Calculated properties

Crystal  Symmetry  Method  Result
Li3H3As2  Pm  N12  cell volume (Z = 1) 124.5 Å³
Ga3NAs2  P3m1  LDA  cell volume V (Z = 1) 110.2 Å³